Within r2SCAN+U, trigonal CuNiAlF6 (copper nickel aluminum fluoride) (P-31c, no. 163) is found to have a B/G ratio of 5.89, a longitudinal wave velocity of 4.52 km/s, a transverse elastic wave velocity vt of 1.68 km/s, a mean sound velocity vm of 1.91 km/s, a θD of 252 K and a minimum lattice thermal conductivity of 0.87 W/mK. Within r2SCAN meta-GGA, monoclinic Ti-Ta-Nb-Mo compound TiTaNb2Mo (P21/m, no. 11) (remark: metallic, and in good metals electrons carry most of the heat) is found to have a B/G ratio of 2.96, a longitudinal wave velocity of 5.21 km/s, a transverse elastic wave velocity vt of 2.51 km/s, a mean sound velocity vm of 2.82 km/s, a θD of 325 K and a minimum lattice thermal conductivity of 0.85 W/mK.